DFT results

compound, space group, functional, p-type doping limit above the valence-band top [eV], n-type doping limit below the conduction-band bottom [eV]
bixbyite yttrium sesquioxide, -, "the study of doping limits (r²SCAN, against HSE06's band edges)", 0.64, 0.02
Ag2MgGeO4, Pc, "the study of doping limits (r²SCAN, against HSE06's band edges)", 0.73, -0.10
monoclinic calcium lanthanum aluminum oxide (CaLaAlO4), C2/m, "the study of doping limits (r²SCAN, against HSE06's band edges)", 1.40, 0.49
orthorhombic MgGa2SiN4, Pmn21, "the study of doping limits (r²SCAN, against HSE06's band edges)", 1.66, 0.658
CdSnSbP, Cc, "the study of doping limits (r²SCAN+rVV10, against HSE06's band edges)", -0.08, -0.28